| formula | symmetry | functional | G-modulus [GPa] | Young's modulus [GPa] |
|---|---|---|---|---|
| Ti5VNi4 | P4/m | r2SCAN | 56.1 | 150 |